tetragonal TiVGe (titanium vanadium germanide) (I4/mmm) | DFT-LDA | density of states within about 0.2 eV of the Fermi energy: 0.600 states/eV per atom